Crystal; Space group; Case; Method; Remark; Result
NaCl-type strontium oxide; -; substitutional Ba on the Sr site; r2SCAN with HSE06 band edges; -; "E_ZPL (electron capture, initial charge +1) 4.24 eV; E_rel (e⁻ capture at q = +1) 0.65 eV; mean phonon energy Eph for capture of an electron by the +1 charge state 39 meV; lower bound on the Huang–Rhys factor S for electron capture in charge state +1 16.6; classical barrier for electron capture by multiphonon emission at a center of charge +1 4.96 eV; luminescence band maximum for radiative capture of an electron by the defect with charge +1 3.59 eV"
TlRe₃Se₄Cl₂; P1̄; vacancy on the Se sublattice, Wyckoff position 2i (0.46, 0.86, 0.9); r2SCAN+rVV10 with HSE06 band edges; -; "E_ZPL (electron capture, initial charge +1) 1.77 eV; E_rel (e⁻ capture at q = +1) 0.18 eV; mean phonon energy Eph for capture of an electron by the +1 charge state 28 meV; lower bound on the Huang–Rhys factor S for electron capture in charge state +1 6.4; classical barrier for electron capture by multiphonon emission at a center of charge +1 3.45 eV; luminescence band maximum for radiative capture of an electron by the defect with charge +1 1.59 eV"
barium hexafluorohafnate (BaHfF₆); Cmme; Ba self-interstitial; r2SCAN with HSE06 band edges; further charges may be stable; "zero-phonon line (ZPL) for hole capture at q = +1 7.71 eV; Franck-Condon shift dFC for capture of a hole by a center of charge +1 1.44 eV; average phonon energy for hole capture in charge state +1 39 meV; classical energy barrier for hole capture by multiphonon emission at charge +1 6.79 eV; peak emission energy Eem for hole capture at charge +1 (if radiative) 6.26 eV; 300 K emission peak width (FWHM) for capture of a VBM hole by the +1 charge state 0.70 eV"
CaBi₂O₄; C2/m; O self-interstitial; r2SCAN with HSE06 band edges; -; "zero-phonon line (ZPL) for hole capture at q = -2 1.49 eV; Franck-Condon shift dFC for capture of a hole by a center of charge -2 0.65 eV; average phonon energy for hole capture in charge state -2 41 meV; lower bound on the Huang–Rhys factor S for hole capture in charge state -2 15.9; classical energy barrier for hole capture by multiphonon emission at charge -2 0.27 eV; peak emission energy Eem for hole capture at charge -2 (if radiative) 0.84 eV"
ZnAlAsSe; R3m; substitutional Ni on the Zn site; r2SCAN with HSE06 band edges; -; "zero-phonon line (ZPL) for hole capture at q = -1 1.44 eV; Franck-Condon shift dFC for capture of a hole by a center of charge -1 0.17 eV; average phonon energy for hole capture in charge state -1 31 meV; lower bound on the Huang–Rhys factor S for hole capture in charge state -1 5.6; classical energy barrier for hole capture by multiphonon emission at charge -1 2.32 eV; peak emission energy Eem for hole capture at charge -1 (if radiative) 1.26 eV"
octachloronaphthalene (C₁₀Cl₈); P2₁/c; vacancy on the C sublattice, at (0.34, 0.06, 0.3) on a 4e lattice site; r2SCAN+rVV10 with HSE06 band edges; -; "E_ZPL (electron capture, initial charge 0) 1.64 eV; E_rel (e⁻ capture at q = 0) 0.42 eV; mean phonon energy Eph for capture of an electron by the 0 charge state 56 meV; classical barrier for electron capture by multiphonon emission at a center of charge 0 0.89 eV; luminescence band maximum for radiative capture of an electron by the defect with charge 0 1.22 eV; luminescence band width at room temperature for capture of an electron by the defect with charge 0 0.40 eV"
anorpiment (arsenic trisulfide); -; H interstitial; r2SCAN+rVV10 with HSE06 band edges; -; "zero-phonon line (ZPL) for hole capture at q = 0 1.39 eV; Franck-Condon shift dFC for capture of a hole by a center of charge 0 0.55 eV; average phonon energy for hole capture in charge state 0 20 meV; lower bound on the Huang–Rhys factor S for hole capture in charge state 0 27.7; classical energy barrier for hole capture by multiphonon emission at charge 0 0.32 eV; peak emission energy Eem for hole capture at charge 0 (if radiative) 0.84 eV"
TiSiO4; F-43m; interstitial H; r2SCAN with HSE06 band edges; -; "zero-phonon line (ZPL) for hole capture at q = 0 4.15 eV; Franck-Condon shift dFC for capture of a hole by a center of charge 0 1.23 eV; average phonon energy for hole capture in charge state 0 99 meV; classical energy barrier for hole capture by multiphonon emission at charge 0 1.74 eV; peak emission energy Eem for hole capture at charge 0 (if radiative) 2.93 eV; 300 K emission peak width (FWHM) for capture of a VBM hole by the 0 charge state 0.84 eV"
InSbS₃; Pnma; In self-interstitial; r2SCAN+rVV10 with HSE06 band edges; further charges may be stable; "zero-phonon line (ZPL) for hole capture at q = +1 1.26 eV; Franck-Condon shift dFC for capture of a hole by a center of charge +1 0.40 eV; average phonon energy for hole capture in charge state +1 20 meV; classical energy barrier for hole capture by multiphonon emission at charge +1 0.47 eV; peak emission energy Eem for hole capture at charge +1 (if radiative) 0.87 eV; 300 K emission peak width (FWHM) for capture of a VBM hole by the +1 charge state 0.35 eV"
corundum-type Mg₄Ta₂O₉; -; substitutional Li on the Mg site, 4d site at (1/3, 2/3, 0.31); DD-RSH-CAM; -; "E_ZPL (electron capture, initial charge 0) 5.68 eV; E_rel (e⁻ capture at q = 0) 1.87 eV; mean phonon energy Eph for capture of an electron by the 0 charge state 60 meV; lower bound on the Huang–Rhys factor S for electron capture in charge state 0 31.4; classical barrier for electron capture by multiphonon emission at a center of charge 0 1.94 eV; luminescence band maximum for radiative capture of an electron by the defect with charge 0 3.81 eV"
bridgmanite (magnesium metasilicate); Pnma; vacancy on the O sublattice, Wyckoff position 8d at (0.2, 0.55, 0.7); r2SCAN with HSE06 band edges; -; "zero-phonon line (ZPL) for hole capture at q = +1 4.04 eV; Franck-Condon shift dFC for capture of a hole by a center of charge +1 1.74 eV; average phonon energy for hole capture in charge state +1 78 meV; lower bound on the Huang–Rhys factor S for hole capture in charge state +1 22.3; classical energy barrier for hole capture by multiphonon emission at charge +1 0.76 eV; peak emission energy Eem for hole capture at charge +1 (if radiative) 2.30 eV"
RbGaCr2O8; C2/m; interstitial Ga; r2SCAN with HSE06 band edges; -; "zero-phonon line (ZPL) for hole capture at q = +1 2.56 eV; Franck-Condon shift dFC for capture of a hole by a center of charge +1 1.88 eV; average phonon energy for hole capture in charge state +1 27 meV; lower bound on the Huang–Rhys factor S for hole capture in charge state +1 70.6"